When BaPt₂Cu₃ [P6/mmm] is calculated with SG4, the unit cell volume (6 atoms) is 103.8 Å³ and the volume per atom is 17.30 Å³.

We ran DFT (PBE) on AlCu [Pm-3m] and found that its cell volume is 26.64 Å³ and its number of formula units Z is 1.